First-principles data

With GGA-PBEsol, we obtain for orthorhombic Sr2Au3Ga in Pmm2, no. 25 a cell volume V of 147.3 Å³ and a number of atoms in the cell of 6.

Calculations on Mo4AlC2As in P-6m2 with BEEF-vdW yield a volume of the conventional unit cell of 108.2 Å³ and a number of atoms in the cell of 8.

With GGA-PBEsol, we obtain for trigonal Ti6Pb2O in P-3m1, no. 164 a unit cell volume of 145.2 Å³, a number of atoms in the cell of 9 and a volume per atom of 16.13 Å³.

With r²SCAN, we obtain for rhombohedral La3MgRh8 in R3m, no. 160 a unit cell volume (hexagonal axes) of 653.0 Å³, a number of formula units Z of 3 and a volume per atom of 18.14 Å³.

Calculations on Ti6In2O in Fm-3m with r2SCAN+rVV10 yield a unit cell volume of 572.7 Å³ and a number of atoms in the cell of 36.

Calculations on hexagonal Sc2Al in P6_3/mmc, no. 194 with PET-OMat-S (machine-learned potential) yield a cell volume V (Z = 2) of 127.9 Å³.

Calculations on orthorhombic Na2AgAs in Cmcm, no. 63 with r²SCAN yield a cell volume V of 363.6 Å³ and a number of formula units Z of 4.

Calculations on BaCu3Ga5 in P6/mmm with r²SCAN yield a cell volume V of 180.8 Å³ and a number of atoms in the cell of 9.

With GGA-PBEsol, we obtain for Pt2AsTe in P-6m2 a volume of the conventional unit cell (4 atoms) of 78.24 Å³.

Calculations on rhombohedral MgHg3S2Se2 in R3m, no. 160 with r²SCAN yield a cell volume (hexagonal axes, 24 atoms) of 647.3 Å³.

With r2SCAN-L, we obtain for villiaumite (NaF) a volume of the conventional unit cell (8 atoms) of 96.80 Å³.

Calculations on NaCl-type InTe with PET-OMAD-S (machine-learned potential) yield a unit cell volume (8 atoms) of 232.3 Å³.

Calculations on rhombohedral Ge5S4Te in R-3m, no. 166 with PET-OMat-S (machine-learned potential) yield a cell volume V (hexagonal axes) of 642.5 Å³, a number of atoms in the cell of 30 and a volume per atom of 21.42 Å³.

Calculations on B20 MnSi with MACE-MPA-0 (machine-learned potential) yield a unit-cell volume (8 atoms) of 94.12 Å³ and a volume per atom of 11.77 Å³.

With GGA-PBE, we obtain for K3TbSe3 in R3m a unit-cell volume (hexagonal axes, 21 atoms) of 739.0 Å³ and a volume per atom of 35.19 Å³.

With PET-OMat-S (machine-learned potential), we obtain for tetragonal CuAlTe2 in I-42d, no. 122 a volume of the conventional unit cell of 447.8 Å³ and a number of formula units Z of 4.

Calculations on Al with HSEsol yield a volume of the unit cell of 64.04 Å³ and a number of atoms in the cell of 4.

Calculations on Ba2BiTaO6 in C2/m with r²SCAN yield a cell volume V (20 atoms) of 315.4 Å³ and a volume per atom of 15.77 Å³.

Calculations on ZnAs2O4 in Pnma with r2SCAN+rVV10 yield a unit-cell volume of 394.0 Å³ and a number of atoms in the cell of 28.

With PET-OMat-S (machine-learned potential), we obtain for Ti6Al2P in P-62m a volume of the conventional unit cell (Z = 1) of 147.2 Å³ and a volume per atom of 16.35 Å³.

With DFT-LDA, we obtain for rhombohedral Cd4S3Te in R-3m, no. 166 a cell volume V (hexagonal axes, 24 atoms) of 508.7 Å³.

With r2SCAN+rVV10, we obtain for trigonal CsBa6ScRu4O18 in P-3m1, no. 164 a volume of the conventional unit cell (30 atoms) of 475.8 Å³.

With r²SCAN, we obtain for cubic KVN2 in Fd-3m, no. 227 a unit-cell volume (Z = 8) of 555.0 Å³ and a volume per atom of 17.34 Å³.

Calculations on PbFCl-type LaSF with GGA-PBEsol yield a unit cell volume of 110.4 Å³ and a number of formula units Z of 2.